DFT results

Q: What does r²SCAN give for NaAgMnTe2 (space group Cm) (at 1 GPa)?
A: The longest Mn–X distance (X = first-shell neighbor) is 3.134 Å and the volumetric strain is -3.222 %.